Computed values

1. NiAl(110) with a triclinic HfZrO4(101) overlayer: r2SCAN+rVV10 (remark: this method missed its lab check) total (electronic + ionic) dielectric constant of the film's bulk phase along the interface normal 17.3, electronic contribution to the film material's bulk dielectric constant along the normal 4.57
2. Fe2Pd9Cu in P4/mmm: PET-OMat-S (machine-learned potential) wavenumber of the lowest-lying optical phonon at the Brillouin zone centre (negative if imaginary) 73.15 cm^-1